According to r2SCAN+rVV10, Y$_2$NiSb$_4$ (yttrium nickel antimonide) in P$\bar{4}$m2, tetragonal has a CIELAB lightness of 74, a colour parameter a* of 8, a b* (CIELAB color) of 10 and a colour coordinate C* (CIELAB) of 13.

At the r²SCAN level, Sc$_6$NiCu$_5$ intermetallic in Cmmm, orthorhombic shows a CIELAB lightness of 67, a colour parameter a* of 6, a b* (CIELAB color) of 8 and a colour coordinate C* (CIELAB) of 10.

At the r2SCAN+U level, Pu$_2$ClF$_6$ in Immm, orthorhombic shows a CIELAB lightness of 36, a colour parameter a* of 0.00, a b* (CIELAB color) of 2 and a colour coordinate C* (CIELAB) of 2.

At the r²SCAN level, AgTeSe$_2$ in I4/mmm, tetragonal shows a CIELAB lightness of 95, a colour parameter a* of -1, a b* (CIELAB color) of 6 and a colour coordinate C* (CIELAB) of 6.

At the r²SCAN level, Ba$_2$Rh$_3$Ir$_2$B$_4$ (barium rhodium iridium boride) in Fmmm, orthorhombic shows a CIELAB lightness of 73, a colour parameter a* of -1, a b* (CIELAB color) of 5 and a colour coordinate C* (CIELAB) of 5.

At the r²SCAN level, Sc2RhSi in Amm2 shows a CIELAB lightness of 77, a colour parameter a* of 1, a b* (CIELAB color) of 6 and a colour coordinate C* (CIELAB) of 6.

At the r²SCAN level, La$_4$CoRu intermetallic in P2$_1$/c, monoclinic shows a CIELAB lightness of 79, a colour parameter a* of 1, a b* (CIELAB color) of 2 and a colour coordinate C* (CIELAB) of 2.

According to r²SCAN, Y2NiP in Amm2 has a CIELAB lightness of 75, a colour parameter a* of -2, a b* (CIELAB color) of 4 and a colour coordinate C* (CIELAB) of 4.

According to r²SCAN, YPd$_9$Zn$_2$ intermetallic in P4/mmm, tetragonal has a CIELAB lightness of 79, a colour parameter a* of -2, a b* (CIELAB color) of -6 and a colour coordinate C* (CIELAB) of 6.

According to r²SCAN, Ag$_3$Zn intermetallic in C2/m, monoclinic has a CIELAB lightness of 95, a colour parameter a* of -2, a b* (CIELAB color) of 16 and a colour coordinate C* (CIELAB) of 16.

According to r²SCAN, TaNiPd intermetallic in Cmcm, orthorhombic has a CIELAB lightness of 78, a colour parameter a* of -1, a b* (CIELAB color) of 1 and a colour coordinate C* (CIELAB) of 1.

At the r²SCAN level, LaMg$_3$Sn$_2$ intermetallic in C2/m, monoclinic shows a CIELAB lightness of 79, a colour parameter a* of -1, a b* (CIELAB color) of -4 and a colour coordinate C* (CIELAB) of 4.

According to r²SCAN, La5Ag4Au in P4/mmm has a CIELAB lightness of 79, a colour parameter a* of -9, a b* (CIELAB color) of 10 and a colour coordinate C* (CIELAB) of 13.

According to r²SCAN, La$_3$Cu$_2$Zn intermetallic in P4/mmm, tetragonal has a CIELAB lightness of 80, a colour parameter a* of -3, a b* (CIELAB color) of 1 and a colour coordinate C* (CIELAB) of 3.

At the r²SCAN level, NbVSi (niobium vanadium silicide) in Pnma, orthorhombic shows a CIELAB lightness of 77, a colour parameter a* of 2, a b* (CIELAB color) of 1 and a colour coordinate C* (CIELAB) of 2.

At the r²SCAN level, YZnSi (yttrium zinc silicide) in I4$_1$md, tetragonal shows a CIELAB lightness of 70, a colour parameter a* of 0.00, a b* (CIELAB color) of 0.00 and a colour coordinate C* (CIELAB) of 0.00.

According to r²SCAN, Sc$_2$PtAl$_3$ intermetallic in R$\bar{3}$m, rhombohedral has a CIELAB lightness of 80, a colour parameter a* of -1, a b* (CIELAB color) of 10 and a colour coordinate C* (CIELAB) of 10.

According to r²SCAN, SrCa2Zn4 in Immm has a CIELAB lightness of 88, a colour parameter a* of 3, a b* (CIELAB color) of 3 and a colour coordinate C* (CIELAB) of 4.

According to r²SCAN, Ta$_2$Co intermetallic in I4/mcm, tetragonal has a CIELAB lightness of 81, a colour parameter a* of 1, a b* (CIELAB color) of 2 and a colour coordinate C* (CIELAB) of 2.

According to r²SCAN, Ca2Ag4InAl3 in P-4m2 has a CIELAB lightness of 89, a colour parameter a* of -5, a b* (CIELAB color) of 10 and a colour coordinate C* (CIELAB) of 11.

At the r²SCAN level, ScCu3 in R-3m shows a CIELAB lightness of 80, a colour parameter a* of 0.00, a b* (CIELAB color) of 13 and a colour coordinate C* (CIELAB) of 13.

According to r²SCAN, Ca2In3Sn in Pmm2 has a CIELAB lightness of 84, a colour parameter a* of 2, a b* (CIELAB color) of 2 and a colour coordinate C* (CIELAB) of 3.

According to r²SCAN, Sr$_3$Pd$_7$Al$_2$ intermetallic in R$\bar{3}$m, rhombohedral has a CIELAB lightness of 80, a colour parameter a* of 0.00, a b* (CIELAB color) of 6 and a colour coordinate C* (CIELAB) of 6.

At the r²SCAN level, Zr$_2$Zn$_{16}$In intermetallic in R3m, rhombohedral shows a CIELAB lightness of 79, a colour parameter a* of 4, a b* (CIELAB color) of -4 and a colour coordinate C* (CIELAB) of 5.

At the r²SCAN level, SrPdAs (strontium palladium arsenide) in P$\bar{6}$m2, hexagonal shows a CIELAB lightness of 71, a colour parameter a* of -2, a b* (CIELAB color) of 3 and a colour coordinate C* (CIELAB) of 4.

At the r²SCAN level, TiVGa$_2$ intermetallic in P4/mmm, tetragonal shows a CIELAB lightness of 75, a colour parameter a* of 1, a b* (CIELAB color) of 1 and a colour coordinate C* (CIELAB) of 1.

According to r²SCAN, Ba2CaLa in P4mm has a CIELAB lightness of 80, a colour parameter a* of -3, a b* (CIELAB color) of 5 and a colour coordinate C* (CIELAB) of 6.

According to r²SCAN, ScMgZrIr in F-43m has a CIELAB lightness of 69, a colour parameter a* of 3, a b* (CIELAB color) of 3 and a colour coordinate C* (CIELAB) of 4.

At the r²SCAN level, Ni$_3$CuZn$_4$ intermetallic in I4/mmm, tetragonal shows a CIELAB lightness of 78, a colour parameter a* of 0.00, a b* (CIELAB color) of 14 and a colour coordinate C* (CIELAB) of 14.

According to r²SCAN, LaPdAu intermetallic in Cmcm, orthorhombic has a CIELAB lightness of 72, a colour parameter a* of 0.00, a b* (CIELAB color) of 7 and a colour coordinate C* (CIELAB) of 7.

According to r²SCAN, YPt$_3$B (yttrium platinum boride) in P4mm, tetragonal has a CIELAB lightness of 83, a colour parameter a* of 2, a b* (CIELAB color) of 2 and a colour coordinate C* (CIELAB) of 3.

At the r²SCAN level, NbPd$_9$Au$_2$ intermetallic in P4/mmm, tetragonal shows a CIELAB lightness of 82, a colour parameter a* of 3, a b* (CIELAB color) of 3 and a colour coordinate C* (CIELAB) of 4.